{"formula": "MgSiO3 (akimotoite (ilmenite type), R-3, hexagonal axes, 30 atoms per cell, 298 K)", "source": "measured", "volume of the unit cell [Å³]": 263.2}
{"formula": "Lu2Fe17 (P63/mmc, Z = 2, 300 K, neutron diffraction Rietveld)", "source": "measured", "volume of the unit cell [Å³]": 506.2}